Simulation summary

With DFT (PBEsol), we obtain for SrEu2Al6Ge6 [P-31m] a formation energy per atom of -0.45 eV atom⁻¹.
With RPA@r2SCAN, we obtain for SnCsH [No. 11] (remark: doubtful: it includes the strain energy of another functional's geometry) a formation energy per atom of -0.26 eV atom⁻¹.